ScTiS (P4/nmm) by r2SCAN meta-GGA → energy above the convex hull 57 meV/atom, cohesive energy 5.25 eV per atom, density of states at the Fermi level 0.22 per eV per atom, bare electronic specific heat coefficient γ 1.53 mJ/(mol K²), ρ_calc 3.80 g/cc
SrGaSn5 (Cmc21) by PET-MAD, harmonic, at constant volume, on a structure that the potential relaxed and DFT didn't → harmonic vibrational heat capacity at T = 298 K using a machine-learning force field (MLFF) 169.4 J/(mol K)